DFT results

compound	space group	functional	result
Li-Ca-Ga compound Li3CaGa2	Cmcm	GGA-PBEsol	bulk modulus K 31 GPa
lanthanum ruthenium phosphide La2Ru12P7	P-6	r²SCAN	avg. Bader vol. (La) 18.5 Å3; avg. Bader vol. (Ru) 14.8 Å3; avg. Bader vol. (P) 13.2 Å3